Computed values

We ran GFN1-xTB (tight binding) on NbW3S2Se6 [P-6m2] and found that its unit cell volume (12 atoms) is 217.8 Å³.